When NiPdPtCu (P4mm) is calculated with r²SCAN, the mean Bader basin volume V_Bader of Ni is 10.1 Å3, the mean Bader basin volume V_Bader of Pd is 15.4 Å3, the mean Bader basin volume V_Bader of Pt is 16.6 Å3 and the mean Bader basin volume V_Bader of Cu is 10.7 Å3. We ran r2SCAN+rVV10 on C17H13CoN2Se2 (P-1) and found that its mean Bader basin volume V_Bader of N is 16.0 Å3, its mean Bader basin volume V_Bader of H is 6.3 Å3, its mean Bader basin volume V_Bader of Co is 10.5 Å3, its mean Bader basin volume V_Bader of C is 10.5 Å3 and its mean Bader basin volume V_Bader of Se is 29.0 Å3. We ran r²SCAN on GaCrRh2 (I4/mmm) and found that its mean Bader basin volume V_Bader of Rh is 16.6 Å3, its mean Bader basin volume V_Bader of Cr is 9.8 Å3 and its mean Bader basin volume V_Bader of Ga is 11.3 Å3. When Rh2VTa (P4/mmm) is calculated with r²SCAN, the mean Bader basin volume V_Bader of Ta is 14.0 Å3, the mean Bader basin volume V_Bader of V is 9.5 Å3 and the mean Bader basin volume V_Bader of Rh is 17.4 Å3. We ran r²SCAN on La5InGe2 (I4/mcm) and found that its mean Bader basin volume V_Bader of La is 28.3 Å3, its mean Bader basin volume V_Bader of In is 46.7 Å3 and its mean Bader basin volume V_Bader of Ge is 33.3 Å3. When IrLaCaO6 (P-31c) is calculated with r²SCAN, the mean Bader basin volume V_Bader of Ca is 11.7 Å3, the mean Bader basin volume V_Bader of La is 19.6 Å3, the mean Bader basin volume V_Bader of Ir is 10.1 Å3 and the mean Bader basin volume V_Bader of O is 15.0 Å3. We ran r2SCAN+rVV10 on MnNiTe2 (P2_1/c) and found that its mean Bader basin volume V_Bader of Ni is 12.9 Å3, its mean Bader basin volume V_Bader of Mn is 12.1 Å3 and its mean Bader basin volume V_Bader of Te is 32.6 Å3. We ran r²SCAN on ReEuH9 (Cmcm) and found that its mean Bader basin volume V_Bader of Eu is 19.7 Å3, its mean Bader basin volume V_Bader of Re is 13.2 Å3 and its mean Bader basin volume V_Bader of H is 7.1 Å3.